- Sc4RuCo intermetallic (space group I422, no. 97): PET-OMat-S (machine-learned potential) bulk modulus 86 GPa